Calculated properties

MgCuP in P4/nmm
functional: hybrid DFT (HSE06)
elastic-constant Debye temperature TD: 453.4 K